We ran r2SCAN meta-GGA on Sr3As2O8 (R-3m) and found that its conventional cell volume (hexagonal axes) is 542.6 Å³ and its number of atoms in the cell is 39.

We ran DFT (PBEsol) on wurtzite zinc(II) oxide and found that its conventional cell volume (Z = 2) is 47.43 Å³ and its volume per atom is 11.86 Å³.

When As2TeSe2 (R-3m, No. 166) is calculated with r2SCAN+D4, the conventional cell volume (hexagonal axes, 15 atoms) is 371.6 Å³.

When In2GeS (Cmcm) is calculated with r2SCAN+rVV10, the conventional cell volume is 426.2 Å³ and the number of atoms in the cell is 16.

When ScYCS (R3m, No. 160) is calculated with HSE12s, the conventional cell volume (hexagonal axes) is 203.8 Å³ and the number of formula units Z is 3.

We ran MACE-MPA-0 (machine-learned potential) on Au2Ni3In2 (Cm) and found that its conventional cell volume is 238.8 Å³ and its number of formula units Z is 2.

We ran SevenNet-l3i5 (machine-learned potential) on Sn2HfMg3O9 (P4/mmm, No. 123) and found that its conventional cell volume (Z = 1) is 197.8 Å³.

When ZnKAsCl6 (P312, No. 149) is calculated with r2SCAN+rVV10, the conventional cell volume is 240.8 Å³ and the number of atoms in the cell is 9.

When Tl2YLuTe3S (Pm, No. 6) is calculated with WC, the conventional cell volume is 244.9 Å³ and the number of atoms in the cell is 8.

We ran r2SCAN+rVV10 on GaIn2CsSb2Te2 (I-4m2, No. 119) and found that its conventional cell volume (16 atoms) is 569.3 Å³.

We ran optB86b-vdW on PtZn3 (I4/mmm) and found that its conventional cell volume is 113.2 Å³ and its number of formula units Z is 2.

When AlV8Ge2 (C2/m, No. 12) is calculated with DFT (PBEsol), the conventional cell volume is 293.1 Å³ and the number of atoms in the cell is 22.

When AlInPt6 (P4/mmm, No. 123) is calculated with SG4, the conventional cell volume is 121.5 Å³ and the number of formula units Z is 1.

When carbon dioxide-I is calculated with HSE06+D3, the conventional cell volume (Z = 4) is 181.6 Å³.

When CuPd3Fe2 (P4/mmm, No. 123) is calculated with EAM (force field), the conventional cell volume is 80.35 Å³ and the number of atoms in the cell is 6.

When Pd3La2SrS4 (I-42d, No. 122) is calculated with r2SCAN meta-GGA, the conventional cell volume (40 atoms) is 843.6 Å³ and the volume per atom is 21.09 Å³.

We ran PET-MAD-S 1.6 (machine-learned potential) on magnesium metastannate (Pm-3m, No. 221) and found that its conventional cell volume (5 atoms) is 63.03 Å³.

When InAsTe3 (R3m) is calculated with r2SCAN+rVV10, the conventional cell volume (hexagonal axes) is 488.9 Å³, the number of atoms in the cell is 15 and the volume per atom is 32.59 Å³.

When BaTi2(P2O7)2 (C2/c) is calculated with r2SCAN+U, the conventional cell volume (84 atoms) is 1093 Å³.

We ran r2SCAN meta-GGA on copper(III) fluoride (R-3c, No. 167) and found that its conventional cell volume (hexagonal axes) is 284.2 Å³, its number of formula units Z is 6 and its volume per atom is 11.84 Å³.

When MgGe2ZnO4 (Pmm2, No. 25) is calculated with r2SCAN+D3(BJ), the conventional cell volume is 92.65 Å³ and the number of atoms in the cell is 8.

We ran DFT (PBEsol) on Cd2Zr3O8 (C2/m) and found that its conventional cell volume (Z = 2) is 365.8 Å³.

When NiW3 (Fm-3m) is calculated with SevenNet-0 (machine-learned potential), the conventional cell volume (Z = 4) is 240.6 Å³.

When RbKBaSrI6 (R3) is calculated with MS-PBEl, the conventional cell volume (hexagonal axes, 30 atoms) is 1661 Å³ and the volume per atom is 55.35 Å³.